Calculated properties

## cubic Rh3B7O13Br (space group F-43c, cubic)
r2SCAN results
unit cell volume (192 atoms): 1778 Å³

## trigonal AlGeSb (space group P-3m1, trigonal)
r2SCAN results
unit cell volume: 166.8 Å³
number of formula units Z: 2